Computed values

Q: What does DFT (PBEsol) give for Ru_Rh (site 1 of 2) in triclinic RhSi3As2 (P1) (1 in 6)?
A: The energy of substitution is 1.09 eV.

Q: What does DFT (r2SCAN) give for TbAuIn (P-62m)?
A: The electron occupation of the 5d subshell per terbium atom is 2.2, the terbium 5d band centre (filled states only, Fermi level at zero) is -2.58 eV, the electron occupation of the 5d subshell per gold atom is 9.5, the gold 5d band centre (filled states only, Fermi level at zero) is -5.28 eV, the electron occupation of the 5s subshell per indium atom is 1.2 and the indium 5s band centre (filled states only, Fermi level at zero) is -6.03 eV.

Q: What does DFT (r2SCAN) give for monoclinic YCo2Sn2 (P2_1/m)?
A: The elastic stiffness constant C11 is 139 GPa, the elastic stiffness constant C12 is 48.2 GPa, the elastic stiffness constant C13 is 70.2 GPa, the elastic stiffness constant C22 is 147 GPa, the elastic stiffness constant C23 is 72.6 GPa and the elastic stiffness constant C33 is 112 GPa.

Task: estimate the DFT (r2SCAN) result for monoclinic ordered HfGe0.5Si0.5 (P2_1/m).
Answer: average volume per atom 17.5 Å3/atom

Task: estimate the r2SCAN+rVV10 result for cubic K3SbS3 (P2_13).
Answer: calculated band gap 3.01 eV

Q: What does r2SCAN+rVV10 give for Fr3GaO3 (C2/m)?
A: The electron effective mass m_n* (density of states) is 0.26 m₀, the effective density of states at the conduction band edge at 300 K is 3.3e+18 per cm³, the energy offset of the second conduction band from the first is 1.45 eV, the hole effective mass is 13 m₀, the hole DOS mass m_dh is 15 m₀ and the N_v at 300 K is 1.4e+21 per cm³.

Task: estimate the DFT (r2SCAN) result for orthorhombic Ca2In3Sn (Pmm2).
Answer: lightness (L*) 84, a* 2, CIELAB b* 2 and CIELAB chroma C* 3

Task: estimate the DFT (r2SCAN) result for monoclinic Rb5OsO6 (C2/m).
Answer: average atomic basin volume of rubidium from Bader analysis 25.1 Å³, average atomic basin volume of osmium from Bader analysis 9.8 Å³ and average atomic basin volume of oxygen from Bader analysis 15.3 Å³

Task: estimate the DFT (r2SCAN) result for hexagonal Ca3PtIn5 (P-62m).
Answer: bulk modulus 52 GPa

Q: What does r2SCAN+U give for tetragonal UGeO4 (I4_1/amd)?
A: The energy above the ground-state hull is 4 meV per atom and the theoretical density is 7.57 g/cm3.

Q: What does r2SCAN+rVV10 give for hexagonal BaCuBi (P6_3/mmc)?
A: The interband ε_2 at 3 eV is 8.6 and the interband ε_2 at 5 eV is 8.2.

Q: What does r2SCAN+rVV10 give for rhombohedral AlS (R-3m)?
A: The magnitude of e²qQ/h at the S site is 7.85 MHz and the highest zero-field quadrupole resonance frequency of the S nuclei is 3.93 MHz.

Q: What does DFT (r2SCAN) give for Ba3Y4O9 (R-3) (remark: without LO-TO splitting)?
A: The top zone-centre optical mode is 683 cm-1.

Q: What does DFT (r2SCAN) give for triclinic Sb2(HPO3)3 (P-1)?
A: The electron band mass is 2.60 m₀.

Task: estimate the r2SCAN+U+rVV10 result for VI2·2H2O (P-1).
Answer: electron effective mass m_n* (density of states) 5.6 m₀, effective density of states at the conduction band edge at 300 K 3.4e+20 per cm³, ΔE to next CB (same spin) 0.64 eV, hole effective mass 6.2 m₀, hole DOS mass m_dh 5.5 m₀ and N_v at 300 K 3.2e+20 per cm³

Q: What does DFT (r2SCAN) give for tetragonal Ni4Pt3 (I4/mmm) (remark: metallic, and in good metals electrons carry most of the heat)?
A: The Pugh's ductility index (B/G) is 2.47, the longitudinal acoustic velocity is 4.86 km/s, the transverse elastic wave velocity v_t is 2.49 km/s, the average acoustic velocity is 2.79 km/s, the Debye temperature θ_D is 356 K and the minimum lattice thermal conductivity κ_min is 1.0 W/mK.